According to TM, VCuCd2 [P4/mmm] has a net magnetic moment μ of 0.00 Bohr magnetons per atom. According to r2SCAN+rVV10, Y2Bi2O [C2/m, No. 12] has a net magnetic moment μ of 0.00 Bohr magnetons per atom.